Simulation summary

CaLa2Hg3 (P4/mmm) | LDA | volume of the unit cell 159.0 Å³ | number of formula units Z 1
InLiO6W2 (Fm-3m) | r²SCAN | volume of the unit cell 482.4 Å³ | number of formula units Z 4
C2SiTi (P-4m2) | PET-MAD-S 1.6 (machine-learned potential) | volume of the unit cell 46.72 Å³ | number of atoms in the cell 4
AsBaClMg (P4/nmm) | RPBE | volume of the unit cell 248.9 Å³ | number of formula units Z 2 | volume per atom 31.11 Å³
ordered W0.5Mo0.5N (R-3m) | MACE-MPA-0 (machine-learned potential) | volume of the unit cell (hexagonal axes) 126.5 Å³ | number of atoms in the cell 12
Ba3In2Ge4 (C2/m) | r²SCAN | volume of the unit cell 527.5 Å³ | number of atoms in the cell 18
Mg3ZnSi4As8 (P1) | PBEsol | volume of the unit cell 367.5 Å³ | number of formula units Z 1
Fe3S (I-4) | r²SCAN | volume of the unit cell 392.6 Å³ | number of atoms in the cell 32 | volume per atom 12.27 Å³
Fe2MoO4 (Imm2) | r²SCAN | volume of the unit cell (28 atoms) 308.0 Å³ | volume per atom 11.00 Å³
LaNbSe4 (P2/c) | r²SCAN+rVV10 | volume of the unit cell 569.8 Å³ | number of atoms in the cell 24
Nb5Co4Ge (P2/c) | r²SCAN | volume of the unit cell (40 atoms) 575.2 Å³ | volume per atom 14.38 Å³
AsMgRu (P-62m) | PET-MAD-S 1.6 (machine-learned potential) | volume of the unit cell (9 atoms) 140.3 Å³
B2CLi2 (Cm) | r²SCAN+rVV10 | volume of the unit cell (Z = 6) 279.6 Å³ | volume per atom 9.320 Å³
orthorhombic MgN2Sn | PBEsol | volume of the unit cell (Z = 4) 223.0 Å³
Ca3IrN (Cmcm) | r²SCAN | volume of the unit cell 406.0 Å³ | number of formula units Z 4 | volume per atom 20.30 Å³
antifluorite K2Te | B3LYP | volume of the unit cell 568.1 Å³ | number of atoms in the cell 12 | volume per atom 47.34 Å³
FeTi3 (Immm) | r²SCAN | volume of the unit cell 120.8 Å³ | number of formula units Z 2
Al3NiRu2 (Cmmm) | r²SCAN | volume of the unit cell (Z = 2) 153.4 Å³ | volume per atom 12.78 Å³
Au3In2Sb (Immm) | r²SCAN | volume of the unit cell 276.0 Å³ | number of formula units Z 2 | volume per atom 23.00 Å³
PtRu (Pm-3m) | AM05 | volume of the unit cell (2 atoms) 28.72 Å³
BiIIn2Se4 (Pnma) | r²SCAN+rVV10 | volume of the unit cell 945.6 Å³ | number of atoms in the cell 32
Ca2Pd3Si4Zn (P-4m2) | r²SCAN | volume of the unit cell 174.6 Å³ | number of formula units Z 1
AgNaPo (P4/nmm) | r²SCAN+rVV10 | volume of the unit cell (6 atoms) 160.1 Å³
H4HfTa (I41/amd) | r²SCAN | volume of the unit cell (Z = 4) 194.9 Å³ | volume per atom 8.120 Å³